First-principles data

| Crystal | Symmetry | Method | Remark | Result |
|---|---|---|---|---|
| Li₄V₅O₁₀ | P1 | r²SCAN+U | - | conventional cell volume (19 atoms) 178.8 Å³ |
| Al2GeO5 | Pnnm | hybrid DFT (HSE06) | - | unit cell volume 361.3 Å³; number of atoms in the cell 32; volume per atom 11.29 Å³ |
| KLiMoCl₆ | Cc | r²SCAN+U+rVV10 | - | volume of the conventional unit cell (36 atoms) 954.0 Å³ |
| Ba₂ZnO₃ | P3̄m1 | sX-LDA | - | unit cell volume 94.58 Å³; number of formula units Z 1 |
| La₂B | R3̄m | DFT (r2SCAN) | - | cell volume (hexagonal axes) 277.6 Å³; number of formula units Z 3 |
| Cu2ZnZrSe4 | I-42m | DFT (r2SCAN) | - | cell volume 369.7 Å³; number of formula units Z 2; volume per atom 23.11 Å³ |
| HoFe₂B₂ | I4/mmm | MACE-MPA-0 (machine-learned potential) | - | cell volume 122.7 Å³; number of formula units Z 2; volume per atom 12.27 Å³ |
| Ir₇Ni | Fm3̄m | DFT (LDA) | - | unit cell volume (32 atoms) 432.3 Å³ |
| TiNbSi2 | Fm-3m | optB88-vdW | - | conventional cell volume 249.4 Å³; number of formula units Z 4 |
| TiNbGaC | P6₃mc | PET-MAD-S 1.6 (machine-learned potential) | - | cell volume V (Z = 2) 111.7 Å³ |
| MnCu₈ | I4/mmm | DFT (r2SCAN) | - | unit cell volume (18 atoms) 213.1 Å³; volume per atom 11.84 Å³ |
| La₃Zn₂Al | P4/mmm | DFT (r2SCAN) | - | volume of the unit cell (6 atoms) 161.1 Å³ |
| Ti | P6/mmm | EAM (force field) | - | unit cell volume (3 atoms) 54.32 Å³ |
| SiSn | I2₁3 | DFT-PBEsol | - | unit-cell volume 364.3 Å³; number of atoms in the cell 16 |
| Sn6N6TeS2 | P-31m | mBEEF | - | conventional cell volume 237.5 Å³; number of formula units Z 1 |
| W3Mo3B2P2 | Amm2 | DFT (LDA) | - | unit cell volume 247.8 Å³; number of atoms in the cell 20; volume per atom 12.39 Å³ |
| Cs2Au4CdS4 | Ibam | DFT-PBE | - | unit cell volume (Z = 4) 1282 Å³ |
| SnSi₁₃ | R3 | PET-OMAD-S (machine-learned potential) | - | volume of the conventional unit cell (hexagonal axes) 875.4 Å³; number of formula units Z 3 |
| PO2 | Im-3 | r²SCAN+D3(BJ) | doubtful | cell volume 524.4 Å³; number of atoms in the cell 36; volume per atom 14.57 Å³ |
| Ag₃PSe₄ | Pmn2₁ | hybrid DFT (HSE06) | doubtful: this method may have relaxed the cell to another structure than the given one | unit-cell volume 403.9 Å³; number of atoms in the cell 16; volume per atom 25.25 Å³ |
| MgCdZn₂S₄ | P4̄2m | DFT-PBEsol | - | volume of the conventional unit cell 170.5 Å³; number of formula units Z 1; volume per atom 21.31 Å³ |
| 3R-AgAlO₂ | - | PET-OMat-S (machine-learned potential) | - | cell volume V (hexagonal axes, 12 atoms) 136.3 Å³; volume per atom 11.36 Å³ |
| RbLi₂PuBr₆ | R3 | r²SCAN+rVV10 | - | cell volume (hexagonal axes, 30 atoms) 889.2 Å³ |
| VNO | P21/c | BLYP+U | - | volume of the unit cell (12 atoms) 116.5 Å³ |